DFT results

AgZnF3 in Cmcm
functional: r2SCAN meta-GGA
electron effective mass: 0.49 m_e